Simulation summary

Formula; Symmetry; Theory; Result
Ta6 V1 W5; No. 71; DFT (r2SCAN); product of resistivity and electron mean free path along the least favourable axis 10.6 ×10⁻¹⁶ Ω m²
Ba4 La1 Mn3 O12; No. 166; r2SCAN+U; "product of resistivity and electron mean free path along the least favourable axis 119 ×10⁻¹⁶ Ω m²; spin polarization P of the electric current 44 %"
Mn1 Nb5 Ru6; No. 71; DFT (r2SCAN); product of resistivity and electron mean free path along the least favourable axis 28.7 ×10⁻¹⁶ Ω m²
B4 Ce1 Co4; No. 137; DFT (r2SCAN); product of resistivity and electron mean free path along the least favourable axis 38.0 ×10⁻¹⁶ Ω m²
Ga3 Pt2 Sc3; No. 189; DFT (r2SCAN); product of resistivity and electron mean free path along the least favourable axis 28.8 ×10⁻¹⁶ Ω m²
Ag4 Al5; No. 12; DFT (r2SCAN); product of resistivity and electron mean free path along the least favourable axis 12.5 ×10⁻¹⁶ Ω m²
alpha-ThC2; C2/c; DFT (r2SCAN); product of resistivity and electron mean free path along the least favourable axis 27.5 ×10⁻¹⁶ Ω m²
Co5 Ti4 V1; No. 123; DFT (r2SCAN); "product of resistivity and electron mean free path along the least favourable axis 17.1 ×10⁻¹⁶ Ω m²; spin polarization P of the electric current 53 %"
Th2CuSi3; P-6m2; DFT (r2SCAN); product of resistivity and electron mean free path along the least favourable axis 35.1 ×10⁻¹⁶ Ω m²
Ti5WAl4; P4/mmm; DFT (r2SCAN); product of resistivity and electron mean free path along the least favourable axis 267 ×10⁻¹⁶ Ω m²
In2 Sb1 Ti5; No. 139; DFT (r2SCAN); product of resistivity and electron mean free path along the least favourable axis 38.2 ×10⁻¹⁶ Ω m²
Fe2 Ge2 Tm1; No. 139; DFT (r2SCAN); "product of resistivity and electron mean free path along the least favourable axis 20.5 ×10⁻¹⁶ Ω m²; spin polarization P of the electric current 65 %"